Calculated properties

According to PET-MAD-S 1.6 (machine-learned potential), MgRaPH (P3m1) has a cell volume of 94.26 Å³ and a number of formula units Z of 1. At the DFT-r2SCAN level, Hf10C6As5 (P2/m) shows a cell volume (Z = 2) of 668.6 Å³ and a volume per atom of 15.92 Å³.